Calculated properties

At the r²SCAN level, monoclinic Cu$_2$GeSe$_3$ [Cc] shows a unit cell volume of 517.1 Å³ and a number of formula units Z of 4.